Computed values

tetragonal Sc6MgAl2 [P42/mnm, No. 136] | r2SCAN | number of electrons outside the atoms per formula unit 0.34